Task: estimate the PBEsol, with the gap widened to HSE06's result for 2H-NbLiS2 (carriers: electrons).
Answer: electronic part of the relative permittivity after widening the bandgap to that of HSE06 10.7 and static dielectric constant with the band gap corrected to the HSE06 value 13.9